Computed values

- HfGeTe$_{4}$ (space group Cmc2$_{1}$), evaluated at temperature T = 600 K: r2SCAN+rVV10 median velocity of phonons carrying heat along the worst-conducting direction 1.1 km/s, median phonon scattering time for heat-carrying modes in the direction of poorest heat conduction 44 ps
- Ba$_{2}$HgO$_{2}$Cl$_{2}$ (space group C2/m): HSE06+BSE ground-state direct-exciton binding energy 1.629 eV, excitation energy of the lowest-lying bright excitonic state 4.623 eV, n$_{BSE}$(589 nm) 2.008